BaCl6Na4 (space group Cmcm, no. 63), 300 K; r²SCAN+rVV10; cutoff frequency for 50% of the phonon heat transport 56 cm⁻¹; cutoff frequency for 90% of the phonon heat transport 141 cm⁻¹
O5ReSm2 (space group P4/n, no. 85), 600 K; r2SCAN meta-GGA; cutoff frequency for 50% of the phonon heat transport 48 cm⁻¹; cutoff frequency for 90% of the phonon heat transport 340 cm⁻¹
Y2Cl3 (space group C2/m), at 600 K; r²SCAN+rVV10; cutoff frequency for 50% of the phonon heat transport 57 cm⁻¹; cutoff frequency for 90% of the phonon heat transport 125 cm⁻¹
B2 FeSi, 600 K; r2SCAN meta-GGA; cutoff frequency for 50% of the phonon heat transport 233 cm⁻¹; cutoff frequency for 90% of the phonon heat transport 320 cm⁻¹
Ca5V3O12F (space group P-1), at 300 K; r2SCAN meta-GGA; cutoff frequency for 50% of the phonon heat transport 78 cm⁻¹; cutoff frequency for 90% of the phonon heat transport 308 cm⁻¹
BaCaZnP2 (space group Cmc21), at 300 K; r²SCAN+rVV10; cutoff frequency for 50% of the phonon heat transport 44 cm⁻¹; cutoff frequency for 90% of the phonon heat transport 154 cm⁻¹
Ca2FeN2 (space group C2/m, no. 12), 600 K; r2SCAN meta-GGA; cutoff frequency for 50% of the phonon heat transport 79 cm⁻¹; cutoff frequency for 90% of the phonon heat transport 185 cm⁻¹
CaMnO3 (space group Pnma), at 300 K; r²SCAN+U; cutoff frequency for 50% of the phonon heat transport 99 cm⁻¹; cutoff frequency for 90% of the phonon heat transport 295 cm⁻¹